Within r2SCAN, the (100) surface plane of Pt5Si2 (platinum silicide) (C2/c) is found to have a surface energy of 1.6 J/m^2.
The (11-20) surface plane of BaYPt2P2 (barium yttrium platinum phosphide) (P-3m1) (10.3 Å thick) was studied in MACE-MPA-0 (machine-learned potential), where its surface energy equals 1.0 J/m^2.
Within r2SCAN, the (310) surface plane of Hg3BeSe4 (mercury beryllium selenide) (P-43m) (remark: perhaps lowered by a distortion) is found to have a surface energy of 0.2 J/m^2.
The (010) surface of YRu2Al10 (Cmcm) was studied in r2SCAN, where its surface energy equals 1.5 J/m^2.
Within r2SCAN, full-Heusler Co2FeSi (110) is found to have a surface energy of 2.3 J/m^2.
Within MACE-MPA-0 (machine-learned potential), the (110) surface of YbPb (P4/mmm) (7.5 Å film) is found to have a surface energy of 0.6 J/m^2.
InSbS4 (001) (P2/m) was studied in r2SCAN+rVV10, where its surface energy equals 0.1 J/m^2.
The (112) surface of V5Si3 (I4/mcm) was studied in r2SCAN, where its surface energy equals 2.6 J/m^2.
The (100) surface plane of Sc2MgGa2 intermetallic (P4/mbm) (outermost layer a half-occupied layer of Mg, subsurface Ga) was studied in r2SCAN, where its surface energy equals 1.4 J/m^2.
Within r2SCAN, the (100) surface plane of CaNiIn5 intermetallic (P4/mmm) (non-spin-polarized) is found to have a surface energy of 0.7 J/m^2.
The (10-10) surface plane of SrPt2B (strontium platinum boride) (P6222) was studied in r2SCAN, where its surface energy equals 1.1 J/m^2.
Within HSE06, the (101) surface of ZrRh5Al4 (P4/mmm) (8.7 Å film) (remark: doubtful: it includes the strain energy of another functional's geometry) is found to have a surface energy of 2.6 J/m^2.
Within r2SCAN, the (011) surface of Dy2Ta3Ge4 (P21/c) is found to have a surface energy of 1.9 J/m^2.
The (10-12) surface of V2SiC (P63/mmc) was studied in r2SCAN, where its surface energy equals 2.5 J/m^2.
Within r2SCAN, the (111) surface of ScCu2Al (Fm-3m) is found to have a surface energy of 1.7 J/m^2.
The (111) surface plane of BeCoAlO4 (beryllium cobalt aluminum oxide) (P4122) (non-spin-polarized) was studied in r2SCAN (remark: may be polar), where its surface energy equals 2.3 J/m^2.
Within r2SCAN+rVV10, the (201) surface plane of HgSn8 intermetallic (Pmm2) (remark: may be polar) is found to have a surface energy of 0.7 J/m^2.
The (10-10) surface plane of Ca9Sn3N2 (calcium tin nitride) (P-3m1) was studied in r2SCAN, where its surface energy equals 0.8 J/m^2.
The (10-10) surface plane of YNiZn intermetallic (P-62m) (non-spin-polarized) was studied in r2SCAN, where its surface energy equals 1.4 J/m^2.
Within r2SCAN, LiCa3SbO6 (10-11) (R-3c) (remark: may be polar) is found to have a surface energy of 1.3 J/m^2.
Within r2SCAN+U, the (110) surface of FeHfSbO6 (P42nm) (ending in 3 O over Fe2Hf2Sb2O6) is found to have a surface energy of 1.2 J/m^2.
The (001) surface plane of YbAuIn2 intermetallic (Cmcm) (7.5 Å thick) was studied in r2SCAN (remark: doubtful: it includes the strain energy of another functional's geometry), where its surface energy equals 1.0 J/m^2.
Within r2SCAN, the (100) surface plane of CoNi8 intermetallic (I4/mmm) (outermost layer 3 Ni, subsurface CoNi2) is found to have a surface energy of 2.5 J/m^2.
As2TeS6 (71-2) (C2/m) was studied in r2SCAN+D4 (remark: perhaps lowered by a distortion), where its surface energy equals 0.2 J/m^2.
Within r2SCAN, the (10-10) surface of delafossite AgAlO2 (R-3m) (5.0 Å film) is found to have a surface energy of 1.7 J/m^2.
Within r2SCAN+SOC, the (100) surface of Ca3Ir4Sn4 (I-43m) (8.0 Å film) (remark: doubtful: it includes the strain energy of another functional's geometry) is found to have a surface energy of 1.4 J/m^2.
The (101) surface plane of Ti3Pd4 intermetallic (I4/mmm) (9.6 Å thick) was studied in PET-OMAD-S (machine-learned potential), where its surface energy equals 2.1 J/m^2.
Within r2SCAN, the (001) surface plane of Hf3Pd4P4 (hafnium palladium phosphide) (Pm) is found to have a surface energy of 1.5 J/m^2.
The (11-21) surface plane of ZrTi2 intermetallic (P6/mmm) was studied in r2SCAN, where its surface energy equals 2.0 J/m^2.
Within r2SCAN+rVV10, the (210) surface plane of SrGaAlTe4 (strontium gallium aluminum telluride) (P4/nbm) is found to have a surface energy of 0.5 J/m^2.
The (310) surface of SiO2 (I-42d) was studied in r2SCAN (remark: may be polar), where its surface energy equals 1.6 J/m^2. In experiments on SiO2 (amorphous), the mean surface energy is 0.26 J/m² (296 K, total surface energy, anhydrous, heat of solution).
Within r2SCAN, the (10-11) surface plane of Sc3Zr2N4 (scandium zirconium nitride) (R-3m) (11.0 Å thick) is found to have a surface energy of 2.7 J/m^2.